First-principles data

1. Fe3Rh2Ir4 (C2/m): r²SCAN volume dependence of the magnetic moment, ∂ln m/∂ln V 0.76, modulus of hydrostatic compression 263 GPa
2. La2MgIr5B2 (P4/mbm): r²SCAN DOS at the Fermi level (SOC included) 0.28 per eV per atom, cohesion energy calculated with SO coupling 5.91 eV/atom
3. orthorhombic CuSe: r2SCAN+rVV10 hyperbolic bandwidth 0.32 eV, average imaginary part of the interband relative permittivity (800–2500 nm) 25
4. NiMnVS4 (Imma): r²SCAN (remark: metallic, and in good metals electrons carry most of the heat) K/μ 1.84, speed of sound (longitudinal) 5.81 km s⁻¹, shear sound velocity 3.26 km s⁻¹, average elastic wave velocity vm 3.63 km s⁻¹, Debye temperature (ΘD) 422 K, minimum lattice contribution to the thermal conductivity 1.0 W/(m K)
5. CaGe2IrMg (I-4m2): r²SCAN mean atoms-in-molecules (AIM) basin volume for Ca 13.8 Å3, mean atoms-in-molecules (AIM) basin volume for Mg 5.5 Å3, mean atoms-in-molecules (AIM) basin volume for Ir 27.5 Å3, mean atoms-in-molecules (AIM) basin volume for Ge 23.9 Å3
6. As4Fe3Mg3O16 (P2_1/c): r2SCAN+U formation energy per atom -1.90 eV/atom
7. GeO14Pt3Sc4 (R-3m): r²SCAN calculated Eg 2.50 eV
8. MgNi (Fd-3m): r²SCAN Ni 3d partial density of states at the Fermi level per eV per Ni atom 1.01
9. Mg4O9Sb2 (P-3c1), temperature: 600 K: r²SCAN phonon frequency at which cumulative κ_lat reaches 50% of the total 79 cm⁻¹, phonon frequency at which cumulative κ_lat reaches 90% of the total 152 cm⁻¹
10. HfSe3 (P2_1/m), neutral hafnium vacancy (VHf): r2SCAN+rVV10 ΔM_tot per vacancy 0.00 μB
11. AsCdGeP (I2_12_12_1): r²SCAN energy above the convex hull 6 meV atom⁻¹, cohesive energy 2.96 eV/atom, volumetric mass density 5.07 g/cm³
12. AsLu2O8V (I-4m2): LDA+U low-frequency dielectric constant 10.5
13. OPb (Pmn2_1): r2SCAN+rVV10 and r2SCAN (remark: signs depend on the cell's orientation) piezoelectric modulus e15 -3.65 C/m², piezoelectric modulus e24 0.05 C/m², piezoelectric modulus e31 -1.75 C/m², piezoelectric modulus e32 -0.19 C/m², piezoelectric modulus e33 -4.25 C/m²
14. LaPdPtSi (P4/nmm): r²SCAN CIE L* 73, CIE 1976 a* coordinate -2, colour coordinate b* 4, C* (CIELAB color) 5
15. FeMgP2Ru (I-4m2): r²SCAN CIE L* 71, CIE 1976 a* coordinate 2, colour coordinate b* 4, C* (CIELAB color) 5
16. P4/nmm CaHI (001) on P4_2/mnm ZnSb2O6 (100): r2SCAN+rVV10 with HSE06 band edges valence band offset Ev(CaHI) − Ev(ZnSb2O6) 2.40 eV, conduction band offset Ec(CaHI) − Ec(ZnSb2O6) 3.50 eV